| formula | space group | system | method | mean isomer shift δ with respect to metallic iridium [mm/s] |
|---|---|---|---|---|
| rhombohedral Ba2RuIrO6 | R-3m | 193Ir Mössbauer spectrum | DFT (r2SCAN) | -1.33 |
| monoclinic CoIr6Zn | C2/m | 193Ir Mössbauer spectrum | DFT (r2SCAN) | 0.16 |
| tetragonal Ca2MnIr4Ge3 | P-4m2 | 193Ir Mössbauer spectrum | DFT (r2SCAN) | 0.33 |
| orthorhombic V3Ir5 | Cmmm | 193Ir Mössbauer spectrum | DFT (r2SCAN) | 0.93 |